[DFT-r2SCAN] cubic Fe7InN2 (Fm-3m): largest atomic moment = 3.21 μB, magnetisation = 1.80 T, size of the spin polarisation at Fermi level = 79 %, lead of parallel spins over the best other order = 50 meV per magnetic atom
[DFT-r2SCAN] tetragonal Ag6BaSn2 (P4/mmm): electrons per atom (filled shells, Ba 5p) = 6.0, band centre from the Fermi level (filled shells, Ba 5p) = -13.80 eV, electrons per atom (filled shells, Ag 4d) = 9.9, band centre from the Fermi level (filled shells, Ag 4d) = -4.81 eV, electrons per atom (filled shells, Sn 5s) = 1.6, band centre from the Fermi level (filled shells, Sn 5s) = -7.47 eV
[DFT-r2SCAN] Mg4Ag3PtSb4 (P-43m): volume = 22.3 Å³/atom
[DFT-HSE06] PrCuSn (P63/mmc): undoped Seebeck coefficient (a, 300 K) = -9 μV/K, undoped Seebeck coefficient (a, 600 K) = -19 μV/K, undoped Seebeck coefficient (a, 900 K) = -25 μV/K, undoped Seebeck coefficient (c, 300 K) = 6 μV/K, undoped Seebeck coefficient (c, 600 K) = 6 μV/K, undoped Seebeck coefficient (c, 900 K) = -4 μV/K